compound; symmetry; system; functional; remark; result
CdZrF6; Fm-3m; holes; r2SCAN with spin–orbit coupling; -; "highest power factor over relaxation time (300 K) 56 ×10¹⁰ W/(m K² s); highest power factor over relaxation time (600 K) 89 ×10¹⁰ W/(m K² s); highest power factor over relaxation time (900 K) 99 ×10¹⁰ W/(m K² s)"
cesium difluorophosphate; Pnma; electron transport; HSE06 with spin–orbit coupling; -; highest power factor over relaxation time (900 K) 15 ×10¹⁰ W/(m K² s)
Sn₂CuAs₃; Cc; mobile holes (h⁺); r2SCAN with spin–orbit coupling; The undoped crystal's own electrons and holes change the coefficient by 10 μV/K or more up to 10¹⁹ per cm³ at 300 K, up to 10²⁰ at 600 K and up to 10²⁰ at 900 K, and the second set's often at heavier doping and lower temperature too. Those values, of which some even have their sign reversed, hang on the overlap, and on giving electrons and holes the same relaxation time. r2SCAN can close a real gap; highest power factor over relaxation time (with a coefficient of at least 100 microvolt per K, 600 K) 24 ×10¹⁰ W/(m K² s)
SnRh; P2₁3; mobile holes (h⁺); r2SCAN with spin–orbit coupling; The undoped crystal's own electrons and holes change the coefficient by 10 μV/K or more up to 10²¹ per cm³ at 300 K, up to 10²¹ at 600 K and up to 10²¹ at 900 K, and the second set's often at heavier doping and lower temperature too. Those values hang on the overlap, and on giving electrons and holes the same relaxation time. HSE06 gives these bands no gap; "highest power factor over relaxation time (300 K) 7.0 ×10¹⁰ W/(m K² s); highest power factor over relaxation time (600 K) 20 ×10¹⁰ W/(m K² s); highest power factor over relaxation time (900 K) 22 ×10¹⁰ W/(m K² s)"
La₂CaO₄; Pnma; electron transport; HSE06 with spin–orbit coupling; -; "highest power factor over relaxation time (600 K) 12 ×10¹⁰ W/(m K² s); highest power factor over relaxation time (900 K) 17 ×10¹⁰ W/(m K² s)"
SiS2-type beryllium chloride; -; electron transport; HSE06 with spin–orbit coupling; -; "highest power factor over relaxation time (300 K) 7.0 ×10¹⁰ W/(m K² s); highest power factor over relaxation time (600 K) 22 ×10¹⁰ W/(m K² s); highest power factor over relaxation time (900 K) 42 ×10¹⁰ W/(m K² s)"
Ga₂SiTe; I4̄2d; mobile holes (h⁺); HSE06 with spin–orbit coupling; -; "highest power factor over relaxation time (300 K) 6.7 ×10¹⁰ W/(m K² s); highest power factor over relaxation time (600 K) 25 ×10¹⁰ W/(m K² s); highest power factor over relaxation time (900 K) 52 ×10¹⁰ W/(m K² s)"
Bi₂Ba₃TeO₉; P3̄c1; electron transport; HSE06 with spin–orbit coupling; -; "highest power factor over relaxation time (300 K) 2.9 ×10¹⁰ W/(m K² s); highest power factor over relaxation time (600 K) 7.1 ×10¹⁰ W/(m K² s); highest power factor over relaxation time (900 K) 12 ×10¹⁰ W/(m K² s)"
HgSbAs; R3m; electron transport; HSE06 with spin–orbit coupling; -; "highest power factor over relaxation time (300 K) 9.1 ×10¹⁰ W/(m K² s); highest power factor over relaxation time (600 K) 30 ×10¹⁰ W/(m K² s); highest power factor over relaxation time (900 K) 54 ×10¹⁰ W/(m K² s)"
CdMgO₂; Cm; electron transport; HSE06 with spin–orbit coupling; -; "highest power factor over relaxation time (300 K) 2.2 ×10¹⁰ W/(m K² s); highest power factor over relaxation time (600 K) 6.2 ×10¹⁰ W/(m K² s); highest power factor over relaxation time (900 K) 11 ×10¹⁰ W/(m K² s)"
potassium diuranate; P2₁/c; electron transport; r2SCAN with spin–orbit coupling; -; "highest power factor over relaxation time (300 K) 8.3 ×10¹⁰ W/(m K² s); highest power factor over relaxation time (600 K) 12 ×10¹⁰ W/(m K² s); highest power factor over relaxation time (900 K) 12 ×10¹⁰ W/(m K² s)"
Be₂Si₂As₃P; C2; electron transport; r2SCAN with spin–orbit coupling; -; "highest power factor over relaxation time (with a coefficient of at least 100 microvolt per K, 300 K) 7.9 ×10¹⁰ W/(m K² s); highest power factor over relaxation time (with a coefficient of at least 100 microvolt per K, 600 K) 30 ×10¹⁰ W/(m K² s)"